Calculated properties

At the r2SCAN + spin-orbit coupling level, Ba2ScPaO6 (space group Fm-3m) shows a valence spin splitting of 0.00 meV, a valence spin splitting coefficient α of 0.00 eV Å, a conduction spin splitting of 0.00 meV and a conduction spin splitting coefficient α of 0.00 eV Å.

According to r2SCAN + spin-orbit coupling, C7H8CuIN2O2 (space group P-1) has a valence spin splitting of 0.00 meV, a valence spin splitting coefficient α of 0.00 eV Å, a conduction spin splitting of 0.00 meV and a conduction spin splitting coefficient α of 0.00 eV Å.

At the r2SCAN + spin-orbit coupling level, albite (NaAlSi3O8) shows a valence spin splitting of 0.00 meV, a valence spin splitting coefficient α of 0.00 eV Å, a conduction spin splitting of 0.00 meV and a conduction spin splitting coefficient α of 0.00 eV Å.

At the r2SCAN + spin-orbit coupling level, Ra(IO3)2 (space group C2/c) shows a valence spin splitting of 0.00 meV, a valence spin splitting coefficient α of 0.00 eV Å, a conduction spin splitting of 0.00 meV and a conduction spin splitting coefficient α of 0.00 eV Å.